Calculated properties

[r2SCAN+U] Lu3BiMo2O12 [P2]: four-phonon contribution to the total scattering rate of heat-carrying phonons at 300 K (BTE, r2SCAN+U) = 13.3 %
[r2SCAN+U] Cs2Ni2W3O12 [P213, cubic], temperature: 300: four-phonon contribution to the total scattering rate of heat-carrying phonons at 300 K (BTE, r2SCAN+U) = 29.5 %, phonon mean free path at 50% cumulative lattice thermal conductivity at 300 K (BTE, r2SCAN+U) = 18.2 nm
[r2SCAN+U] CeCdV2O8 [I-4m2]: four-phonon contribution to the total scattering rate of heat-carrying phonons at 300 K (BTE, r2SCAN+U) = 17.0 %
[r2SCAN+U+rVV10] NiSO4 [Cmcm]: four-phonon contribution to the total scattering rate of heat-carrying phonons at 300 K (BTE, r2SCAN+U) = 6.4 %, phonon mean free path at 50% cumulative lattice thermal conductivity at 300 K (BTE, r2SCAN+U) = 31.2 nm